Computed values

When SmCrTeO6 (space group P-31c, trigonal) (at 300 kelvin) is calculated with r²SCAN+U, the cubic-to-harmonic force ratio in percent at classical thermal displacements is 13, the percent 4-phonon contribution to τ⁻¹ of heat-carrying phonons is 4 and the tunnelling contribution as a percentage of thermal conductivity is 4. When 2H-CuInO2 (space group P63/mmc) (at 600 K) is calculated with r²SCAN, the cubic-to-harmonic force ratio in percent at classical thermal displacements is 27, the percent 4-phonon contribution to τ⁻¹ of heat-carrying phonons is 17 and the tunnelling contribution as a percentage of thermal conductivity is 2. When CsNaHfO3 (space group Cmcm, orthorhombic) (at 600 kelvin) is calculated with r²SCAN, the cubic-to-harmonic force ratio in percent at classical thermal displacements is 25, the percent 4-phonon contribution to τ⁻¹ of heat-carrying phonons is 20 and the tunnelling contribution as a percentage of thermal conductivity is 13. We ran r²SCAN on CaPt3O6 (space group Cmmm, orthorhombic) (at 300 kelvin) and found that its cubic-to-harmonic force ratio in percent at classical thermal displacements is 13, its percent 4-phonon contribution to τ⁻¹ of heat-carrying phonons is 5 and its tunnelling contribution as a percentage of thermal conductivity is 0.00. We ran r²SCAN on Ca3Zr2SnN6 (space group C2/m, monoclinic) (at 600 kelvin) and found that its cubic-to-harmonic force ratio in percent at classical thermal displacements is 18, its percent 4-phonon contribution to τ⁻¹ of heat-carrying phonons is 13 and its tunnelling contribution as a percentage of thermal conductivity is 18. When Ba2BiFeO6 (space group Fm-3m, cubic) (at 600 kelvin) is calculated with r²SCAN+U, the cubic-to-harmonic force ratio in percent at classical thermal displacements is 26, the percent 4-phonon contribution to τ⁻¹ of heat-carrying phonons is 16 and the tunnelling contribution as a percentage of thermal conductivity is 17. When CaRuO4 (space group P-1, triclinic) (at 600 kelvin) is calculated with r²SCAN, the cubic-to-harmonic force ratio in percent at classical thermal displacements is 23, the percent 4-phonon contribution to τ⁻¹ of heat-carrying phonons is 12 and the tunnelling contribution as a percentage of thermal conductivity is 30. We ran r²SCAN on Sr3MnN3 (space group Cmcm) (at 300 K) and found that its cubic-to-harmonic force ratio in percent at classical thermal displacements is 16, its percent 4-phonon contribution to τ⁻¹ of heat-carrying phonons is 9 and its tunnelling contribution as a percentage of thermal conductivity is 5.